Computed values

LDA against the same mixture relaxed again gives Ca3AuN in Pm-3m (compare: mixture) an energy in LDA above the mixture of its competing phases of 29 meV per atom.

LDA against the same mixture relaxed again gives SnIn₃O₆ in R3̄ (compare: mixture) an energy in LDA above the mixture of its competing phases of 81 meV per atom.